1. CsCoFeO4 in #82: r2SCAN+U volume of the unit cell (14 atoms) 277.8 Å³, volume per atom 19.84 Å³
2. palladium in #139: SevenNet-l3i5 (machine-learned potential) volume of the conventional unit cell 31.35 Å³, number of atoms in the cell 2
3. YScSi3N4O3 in Cmm2: PBEsol volume of the unit cell (48 atoms) 540.8 Å³
4. GaAl5N6 in #156: PBEsol volume of the unit cell 127.4 Å³, number of atoms in the cell 12, volume per atom 10.61 Å³
5. B2 CaCd in #221: PBE+D3 volume of the conventional unit cell 54.99 Å³, number of formula units Z 1, volume per atom 27.50 Å³
6. Sc3Rh2Pd in #123: r2SCAN unit cell volume 101.9 Å³, number of atoms in the cell 6, volume per atom 16.99 Å³
7. CeCo2B2C in #139: r2SCAN volume of the unit cell 130.1 Å³, number of formula units Z 2
8. LaYTa2O8 in #3: SevenNet-l3i5+D3(BJ) (machine-learned potential) unit cell volume 157.2 Å³, number of formula units Z 1
9. AgCu in P4/mmm: r2SCAN unit-cell volume 28.82 Å³, number of atoms in the cell 2
10. Rh13Pt3 in Amm2: r2SCAN cell volume (32 atoms) 448.3 Å³
11. V4AlZn5 in #1: PBEsol unit cell volume (10 atoms) 135.3 Å³, volume per atom 13.53 Å³
12. strontium metavanadate in #12: PBEsol conventional cell volume (18 atoms) 231.6 Å³